crystal; symmetry; system; expt.; functional; remark; E_surf [J m-2]
cubic Fe3Ge4Sb3; Im-3m; (211) slab; -; r2SCAN; -; 0.59
Cu2BeSnS4; I-42m; (001) surface; -; r2SCAN; may be polar; 1.29
trigonal InGe2SbTe5; P3m1; (0001) slab; -; r²SCAN+rVV10; -; 0.18
monoclinic MgNiP2O7; C2; (20-1) slab; -; r²SCAN+U; -; 0.91
orthorhombic Sr2Fe(CN)2; Ibam; (130) slab, non-spin-polarized; -; r2SCAN; -; 0.90
CaFe4As12 skutterudite; -; (110) slab; -; r2SCAN; -; 1.06
double perovskite NiMnSc2O6; -; (001) slab, terminated by a half-occupied layer of Sc2O2, with O beneath; -; r²SCAN+U; -; 2.17
monoclinic C16H14CaN2O4; C2/c; (11-1) slab, terminated by O (out of COH2), with H, a half-occupied layer of H, CH2 (out of COH2) and C3OH beneath; -; r²SCAN+rVV10; -; 0.19
orthorhombic ZrO2; Pca2_1; (210) slab; ZrO2 (monoclinic, P21/c): mean surface energy = 2.9 J/m² (surface enthalpy, hydrated surface, averaged over facets, calorimetry on nanoparticles); r2SCAN; -; 1.44
rhombohedral Nb5Al2C3; R-3m; (0001) slab; -; r²SCAN+rVV10; -; 2.71
K3CuSn2Si2; Pmmn; (010) surface; -; r2SCAN; -; 0.26
rhombohedral Co3Ni3CuSi14; R3; (41-50) slab, non-spin-polarized; -; r2SCAN; -; 1.53
cubic BaSrDySbO6; F-43m; (111) slab; -; r2SCAN; perhaps lowered by a distortion; 1.67
orthorhombic Cs5P2I2; Cmce; (111) slab; -; r²SCAN+rVV10; -; 0.27
monoclinic Sc5SiTe5; C2/m; (20-1) slab; -; r2SCAN; -; 0.51
triclinic In2(C2O4)(SeO3)2·4H2O; P-1; (001) slab, O-terminated, with O and H beneath; -; r²SCAN+rVV10; -; 0.43
tetragonal Ag2HgSnSe4; I-4; (101) slab; -; r²SCAN+rVV10; -; 0.37
TiIr2; C2/m; (100) surface; -; r2SCAN; -; 2.43
orthorhombic Mg6Ge2Si; Immm; (001) slab, Mg2Ge-terminated, with Mg2Si beneath; -; r2SCAN; -; 0.88
rhombohedral GaAlF6; R-3; (01-12) slab; -; r2SCAN; -; 0.96
orthorhombic Nb6Si5; Ibam; (110) slab; -; r2SCAN; -; 2.11
tetragonal Ta5Te2; I4/mmm; (001) slab, Te-terminated, with Ta beneath; -; r²SCAN+rVV10; -; 0.27
orthorhombic NdPbGe; Cmcm; (131) slab; -; r2SCAN; perhaps lowered by a distortion; 0.67
tetragonal Hf8Si; I4/mmm; (100) slab, 13.9 Å thick layer; -; PET-OMat-S (machine-learned potential); -; 1.83